First-principles data

Q: What does r2SCAN+rVV10 with HSE06 band edges give for N on Te's site in InTe (space group R-3m) (in the growth that favours it most)?
A: The formation energy at the VBM for charge state 0 is 2.64 eV and the formation energy at the VBM for charge state -1 is 2.74 eV.

Task: estimate the r2SCAN+rVV10 result for KNb2PS10 (space group Pca21).
Answer: energy above the ground-state hull 0.0 meV/atom, cohesive energy of the solid 4.34 eV per atom and mass density 2.95 g cm⁻³

Task: estimate the r²SCAN result for MnAl3Ge (space group R-3m).
Answer: maximum on-site magnetic moment 2.04 Bohr magnetons, volume magnetization μ0M 0.00 T, Fermi-level spin polarization magnitude 0.00 % and energy advantage of parallel spin alignment over the best alternative arrangement -54 meV per magnetic atom

Q: What does r²SCAN give for Ca2Cu15Al2 (space group R-3m)?
A: The interband ε2 at 3 eV is 7.2 and the interband ε2 at 5 eV is 5.0.

Task: estimate the HSE06+D3(BJ) result for SbAs7O12 (space group P1) (remark: doubtful: it includes the strain energy of another functional's geometry).
Answer: formation energy -1.16 eV per atom

Task: estimate the r²SCAN result for BaYCuS3 (space group Cmcm) (at 300 K).
Answer: 50% thermal conductivity accumulation frequency at 100 nm grain size 71 cm^-1 and 90% thermal conductivity accumulation frequency at 100 nm grain size 155 cm^-1

Task: estimate the GGA-PBEsol result for a (001)-oriented surface of MgScGa (space group Pnma) (slab thickness = 12.4 Å).
Answer: surface energy 1.33 J/m²

Q: What does HSE06 give for the point defect C_{O} in wurtzite BeO (space group P6_3mc)?
A: The no-phonon line energy for hole trapping by the defect in charge state -2 is 5.01 eV, the Franck–Condon relaxation energy on hole trapping by the -2 charge state is 1.29 eV, the mean phonon energy ħω for hole capture at q = -2 is 117 meV, the lower-bound Huang-Rhys factor for capture of a hole by the defect with charge -2 is 11.0, the classical activation barrier to radiationless hole capture at a centre of charge -2 is 2.69 eV and the luminescence band maximum for radiative capture of a hole by the defect with charge -2 is 3.72 eV.

Q: What does HSE06 give for C2H6ONCl (space group P2_1/m)?
A: The computed VBM–CBM gap is 5.76 eV.

Task: estimate the r2SCAN with HSE06 band edges result for the point defect Li_{Mg} in Ca2MgO3 (space group P-3m1) (remark: further charges may be stable).
Answer: zero-phonon line energy E_ZPL for capture of an electron by the defect with charge 0 4.68 eV, relaxation energy for electron capture in charge state 0 1.03 eV, average phonon energy ⟨ħω⟩ for electron trapping at a defect of charge 0 57 meV, lower bound to the Huang-Rhys S factor for electron capture at a centre in charge state 0 18.1, classical barrier for electron capture by multiphonon emission at a center of charge 0 3.23 eV and PL peak position for radiative electron capture by the 0 charge state 3.65 eV

Task: estimate the r2SCAN+rVV10 result for NbSeI (space group R3m).
Answer: pressure derivative of the band gap -41.8 meV/GPa, computed derivative of the band gap with respect to ln V 1.92 eV, computed slope of the minimum direct gap vs. ln(V/V0) 0.70 eV, d ln μ/d ln V of the magnetic moment μ 0.56 and bulk modulus under hydrostatic loading 45.9 GPa

Task: estimate the r2SCAN + SOC result for RhP3O9 (space group P-1).
Answer: VB spin splitting 0.00 meV, valence-band spin-splitting strength αv 0.00 eV Å, conduction band spin-splitting energy 0.00 meV and linear spin-splitting coefficient of the conduction band 0.00 eV Å